Calculated properties

## LaAuCu4 (No. 216), Pt_Au, 1 of 4 replaced
r²SCAN results
unit-cell parameter a: 7.219 Å
average distance from the dopant site to its 16 nearest neighbors: 3.008 Å
lattice volume change on a per-atom basis: -0.809 %

## SrRhPdBi2 (No. 11)
r²SCAN+rVV10 results
reflectance (λ = 450 nm): 40 %
reflectance (λ = 550 nm): 48 %
reflectance (λ = 633 nm): 54 %
reflectance (λ = 650 nm): 56 %

## K3Na3N2O8 (No. 60)
HSE06 results
calculated smallest valence-to-conduction band separation at the same k-point: 6.24 eV
calculated fundamental gap including spin–orbit effects: 6.24 eV

## BaSrPt (No. 107)
r²SCAN+rVV10 results
electronic density of states near the Fermi level (within about 0.2 eV): 0.571 states/eV per atom